Calculated properties

compound	symmetry	theory	result
AsAu2InSe4	#82	GGA-PBEsol	unit cell volume (16 atoms) 431.6 Å³
CCdZr3	#63	GGA-PBEsol	cell volume V 367.7 Å³; number of atoms in the cell 20; volume per atom 18.39 Å³
HfO6SnSr2	#87	TPSS	unit cell volume 272.7 Å³; number of formula units Z 2
Ca2IP	#166	PET-OMat-S+D3(BJ) (machine-learned potential)	unit-cell volume (hexagonal axes, Z = 3) 341.3 Å³; volume per atom 28.44 Å³
HoPt2Si	#62	r²SCAN	unit cell volume 275.5 Å³; number of formula units Z 4
Fe2Sc2Sn	#127	GGA-PBE	cell volume 179.3 Å³; number of formula units Z 2
RbK2LaI6	R3	GGA-PBEsol	cell volume (hexagonal axes, Z = 3) 1485 Å³
Ag3Li	#139	DFT-LDA	unit cell volume (Z = 2) 122.7 Å³
CuO8SbTe2	#6	GGA-PBEsol	volume of the unit cell (12 atoms) 194.2 Å³
Hf3InZn2	#123	HSE	unit cell volume 115.4 Å³; number of atoms in the cell 6
C16H12N8Se2	#2	rVV10	cell volume 400.1 Å³; number of formula units Z 1; volume per atom 10.53 Å³
Cl3La2N	#72	GGA-PBEsol	conventional cell volume (24 atoms) 566.8 Å³
Br3Sc	#148	r²SCAN+rVV10	cell volume (hexagonal axes) 718.1 Å³; number of atoms in the cell 24
Mo4Nb3V	#123	r²SCAN	unit cell volume 128.8 Å³; number of atoms in the cell 8; volume per atom 16.09 Å³
Cu2SiTe4Zn	#82	r²SCAN+rVV10	unit cell volume 418.9 Å³; number of atoms in the cell 16
CdCu2Ga2S6Zn	#1	r²SCAN	volume of the unit cell (12 atoms) 237.4 Å³
C2MoSi	#186	MACE-MPA-0 (machine-learned potential)	unit cell volume (Z = 2) 93.10 Å³; volume per atom 11.64 Å³
Bi5CoFe4O15	#1	r²SCAN+U	unit cell volume 337.8 Å³; number of atoms in the cell 25
FePt5	#123	MEAM (force field)	cell volume V (Z = 1) 87.00 Å³
Pt7Al	Fm-3m	GGA-PBEsol	volume of the unit cell (32 atoms) 474.7 Å³
AuCu2	#71	r²SCAN	conventional cell volume 81.34 Å³; number of atoms in the cell 6; volume per atom 13.56 Å³
Ba3Hf2PbO9	P-3m1	SevenNet-0 (machine-learned potential)	cell volume V 229.8 Å³; number of formula units Z 1; volume per atom 15.32 Å³
AlBaInTe4	#125	r²SCAN+D4	cell volume V (14 atoms) 524.5 Å³
AsNb4P3	#25	GGA-PBEsol	cell volume (8 atoms) 127.5 Å³
B2 AlCo	-	EAM (force field)	volume of the unit cell 26.15 Å³; number of formula units Z 1
CH4N2O	#129	SevenNet-0+D3(BJ) (machine-learned potential)	unit cell volume (Z = 2) 145.7 Å³
HgTe2Zn	#156	PET-OMAD-S (machine-learned potential)	conventional cell volume 124.9 Å³; number of formula units Z 1
AlFe2Mn	#123	PET-OMat-S (machine-learned potential)	unit cell volume (Z = 1) 48.53 Å³
β-GaSe	-	DFT-LDA	cell volume V (8 atoms) 187.0 Å³; volume per atom 23.38 Å³
SrLaNb2O6	I-42m	r²SCAN	volume of the unit cell (20 atoms) 263.2 Å³; volume per atom 13.16 Å³
GaInO2	#65	vdW-DF-cx	cell volume (16 atoms) 289.3 Å³
Ag4CsKRb2Te4	#12	HSE	unit cell volume 852.4 Å³; number of formula units Z 2; volume per atom 35.52 Å³